Computed values

Task: estimate the rev-vdW-DF2 result for PdPtI8 (Pmmm).
Answer: net magnetic moment 0.00 μB per formula unit

Task: estimate the PBE0 result for In2Si2O7 (C2/m).
Answer: net magnetic moment 0.00 μB per formula unit